{"compound": "Hf2ZrNi4As4", "space_group": "Pm", "system": "absolute temperature 600 K", "method": "r2SCAN meta-GGA", "median heat-carrier MFP [nm]": 20, "median vg of heat-carrying phonons [km/s]": 2.5, "median lifetime of the phonons responsible for heat conduction [ps]": 7.0}
{"compound": "Hg2CdS3", "space_group": "Cc", "system": "n-type carriers", "method": "r2SCAN+SOC", "remark": "The undoped crystal's own electrons and holes change the coefficient by 10 μV/K or more up to 10¹⁸ per cm³ at 600 K and up to 10¹⁸ at 900 K, and the second set's often at heavier doping and lower temperature too. Those values hang on the gap, and on giving electrons and holes the same relaxation time. r2SCAN usually makes a gap too narrow. HSE06 gives these bands a gap of 0.94 eV", "Seebeck coefficient α for a doping density of 1e+18/cm³ at room temperature [μV/K]": -146, "Seebeck coefficient α for a doping density of 1e+19/cm³ at room temperature [μV/K]": -50}